vanadium beryllium carbide (V4BeC2) [Cmcm] by r²SCAN => width of the hyperbolic range of photon energy 0.00 eV, chroma C* 1, lightness L* 78, redness a* 1, yellowness b* 1, least plasma energy over polarisations 1.82 eV
Nb4AlC3 MAX phase by r²SCAN => width of the hyperbolic range of photon energy 0.00 eV, chroma C* 1, lightness L* 80, redness a* 1, yellowness b* 1, least plasma energy over polarisations 2.13 eV
In3SbTe2 [Immm] by r2SCAN+rVV10 => width of the hyperbolic range of photon energy 0.00 eV, chroma C* 6, lightness L* 79.8, redness a* -4, yellowness b* -5, least plasma energy over polarisations 5.50 eV
lithium germanide (LiGe) [I4_1/amd] by r²SCAN => width of the hyperbolic range of photon energy 0.00 eV, chroma C* 0.0, lightness L* 81, redness a* 0.00, yellowness b* 0.0, least plasma energy over polarisations 5.46 eV